With r2SCAN, we obtain for Cu2Pd6Mg (space group #164) a Pd 4d PDOS at EF (states/eV/Pd atom) of 0.94 and a Cu 3d PDOS at EF (states/eV/Cu atom) of 0.38.
Calculations on AlAu2BSe4 (space group #82) with r2SCAN+D4 yield a min. optical phonon freq. at Γ (imag. as negative) of -28.97 cm⁻¹.
Calculations on a self-trapped electron polaron in Mo4La3O16F (space group #2) with r2SCAN yield an EST of 1.06 eV, an energy level below the conduction band minimum of 2.41 eV and a lattice distortion energy of 1.35 eV.
With r2SCAN+U, we obtain for CuMn2O4 (space group I41/amd) an ε1 at 633 nm of -1.8 and an imaginary part of the relative permittivity at 633 nm of 6.7.